First-principles data

compound & space group & functional & sizes of the largest moments within atomic spheres (Ir) [μB] & sizes of the largest moments within atomic spheres (Br) [μB] & sizes of the largest moments within atomic spheres (Ag) [μB] \\
\hline
IrAg₂RbBr₈ & P1̄ & hybrid DFT (HSE06) & 0.51 & 0.21 & 0.10 \\